InAlN2 in P3m1 by revPBE → unit-cell volume 54.34 Å³, number of atoms in the cell 4, volume per atom 13.58 Å³
α-CrF4 by r2SCAN+U+rVV10 → unit-cell volume 238.0 Å³, number of formula units Z 4
NiSc3Si3 in C2/m by PBEsol → unit-cell volume 457.2 Å³, number of atoms in the cell 28
NbTl3Se3S in R3m by r2SCAN+rVV10 → unit-cell volume (hexagonal axes) 714.0 Å³, number of atoms in the cell 24
MnCaSrS3 in Cmcm by r²SCAN → unit-cell volume (Z = 4) 571.4 Å³, volume per atom 23.81 Å³
Al7InAs7P in Cm by PET-OMat-S (machine-learned potential) → unit-cell volume 763.1 Å³, number of formula units Z 2
CdZnLi2As2 in P-4m2 by HSE06 → unit-cell volume 114.0 Å³, number of atoms in the cell 6
Ti3HfCN2 in Imm2 by r2SCAN+SOC → unit-cell volume 165.0 Å³, number of atoms in the cell 14
SnZrO4 in P2/c by PBE → unit-cell volume (Z = 2) 173.7 Å³
SnCa2S4 in Pbam by HSE06 → unit-cell volume (14 atoms) 319.4 Å³
MoCu8 in I4/mmm by PBEsol → unit-cell volume (Z = 2) 215.0 Å³
RbHTeO3 in P1 by PBE0 → unit-cell volume 116.9 Å³, number of atoms in the cell 6